Calculated properties

- Ba6Bi2P (barium bismuth phosphide) [P21/c, No. 14]: r2SCAN+rVV10 E_above_hull 51 meV atom⁻¹, cohesive energy of the solid 3.45 eV/atom, D_calc 5.10 g/cc, formation energy per atom including spin-orbit coupling -0.994 eV/atom
- MgMnV2O6 (magnesium manganese vanadium oxide) [Cm, No. 8]: r2SCAN+U E_above_hull 82 meV atom⁻¹, D_calc 3.66 g/cc
- Ga4SnSe7 (gallium tin selenide) [Pc, No. 7]: r2SCAN+rVV10 E_above_hull 0.0 meV atom⁻¹, cohesive energy of the solid 3.54 eV/atom, D_calc 4.99 g/cc, formation energy per atom including spin-orbit coupling -0.661 eV/atom [experiment: density = 5.009 g/cm³ (monoclinic, single crystal, X-ray density)]
- La4AsN2Te2 [C2/m]: r2SCAN+rVV10 E_above_hull 78 meV atom⁻¹, cohesive energy of the solid 5.58 eV/atom, D_calc 6.17 g/cc, formation energy per atom including spin-orbit coupling -1.739 eV/atom
- YAg2InO4 (yttrium silver indium oxide) [P-3m1, No. 164]: DFT-r2SCAN E_above_hull 20 meV atom⁻¹, cohesive energy of the solid 4.79 eV/atom, D_calc 6.41 g/cc
- Sr3Mn2HfO9 (strontium manganese hafnium oxide) [P-3m1, No. 164]: r2SCAN+U E_above_hull 15 meV atom⁻¹, D_calc 6.50 g/cc, formation energy per atom including spin-orbit coupling -2.934 eV/atom
- Mg2PaPuO8 [Cmmm]: DFT-r2SCAN E_above_hull 51 meV atom⁻¹, cohesive energy of the solid 5.95 eV/atom, D_calc 7.13 g/cc, formation energy per atom including spin-orbit coupling -3.025 eV/atom
- SrCa5O6 (strontium calcium oxide) [C2/m, No. 12]: DFT-r2SCAN E_above_hull 19 meV atom⁻¹, cohesive energy of the solid 5.60 eV/atom, D_calc 3.70 g/cc
- C13H10BF2N3 [Cc, No. 9]: r2SCAN+rVV10 E_above_hull 216 meV atom⁻¹, cohesive energy of the solid 5.34 eV/atom, D_calc 1.55 g/cc
- C9H4I2OS2 [P21/c, No. 14]: r2SCAN+rVV10 E_above_hull 320 meV atom⁻¹, cohesive energy of the solid 4.93 eV/atom, D_calc 2.56 g/cc, formation energy per atom including spin-orbit coupling 0.104 eV/atom
- FrCuPuTe3 (francium copper plutonium telluride) [Cmcm, No. 63]: r2SCAN+rVV10 E_above_hull 0.0 meV atom⁻¹, D_calc 7.12 g/cc, formation energy per atom including spin-orbit coupling -1.011 eV/atom
- Cu2GaAlS4 [I-4]: DFT-r2SCAN E_above_hull 1 meV atom⁻¹, cohesive energy of the solid 4.09 eV/atom, D_calc 3.96 g/cc
- C11H19N4O4P [P-1, No. 2]: r2SCAN+rVV10 E_above_hull 145 meV atom⁻¹, cohesive energy of the solid 4.60 eV/atom, D_calc 1.51 g/cc
- intermetallic TiCoOsAl [F-43m, No. 216]: DFT-r2SCAN E_above_hull 19 meV atom⁻¹, cohesive energy of the solid 5.93 eV/atom, D_calc 10.24 g/cc, formation energy per atom including spin-orbit coupling -0.642 eV/atom
- Ca4Ta2O9 (calcium tantalum oxide) [Pbcn, No. 60]: DFT-r2SCAN E_above_hull 57 meV atom⁻¹, cohesive energy of the solid 6.61 eV/atom, D_calc 5.45 g/cc, formation energy per atom including spin-orbit coupling -3.283 eV/atom
- AgCaGe2O6 [C2/c, No. 15]: DFT-r2SCAN E_above_hull 67 meV atom⁻¹, cohesive energy of the solid 4.77 eV/atom, D_calc 4.72 g/cc